Calculated properties

r2SCAN+rVV10 run on AsLa₄Se₃ in Cmmm finished: width of hyperbolic range = 0.00 eV, mean interband ε2 from 800 to 2500 nm = 1.8
DFT-r2SCAN run on C₄IrY₃ in C2/m finished: width of hyperbolic range = 0.00 eV, mean interband ε2 from 800 to 2500 nm = 30